Calculated properties

Task: estimate the r2SCAN+rVV10 shifted to the HSE06 gap result for BaCdSb (space group #12).
Answer: calculated absorption edge offset above Eg 0.46 eV, optical absorption edge at 10 μm⁻¹ (direct transitions only) 1.72 eV, direct optical absorption coefficient α at λ = 589 nm 33 per μm and ideal PCE at 0.5 μm absorber thickness (direct transitions only) 16.4 %

Q: What does r2SCAN shifted to the HSE06 gap give for KFe₂S₂ (space group #139)?
A: The calculated absorption edge offset above Eg is 0.07 eV, the optical absorption edge at 10 μm⁻¹ (direct transitions only) is 1.84 eV and the ideal PCE at 0.5 μm absorber thickness (direct transitions only) is 29.2 %.

Task: estimate the r2SCAN+rVV10 shifted to the HSE06 gap result for HgGe₂S₂ (space group #166).
Answer: calculated absorption edge offset above Eg 0.70 eV, optical absorption edge at 10 μm⁻¹ (direct transitions only) 1.62 eV, direct optical absorption coefficient α at λ = 589 nm 33 per μm and ideal PCE at 0.5 μm absorber thickness (direct transitions only) 7.9 %

Task: estimate the r2SCAN+rVV10 shifted to the HSE06 gap result for In₂Te₂Se (space group #9).
Answer: calculated absorption edge offset above Eg 0.09 eV, optical absorption edge at 10 μm⁻¹ (direct transitions only) 2.50 eV, direct optical absorption coefficient α at λ = 589 nm 3.7 per μm and ideal PCE at 0.5 μm absorber thickness (direct transitions only) 25.7 %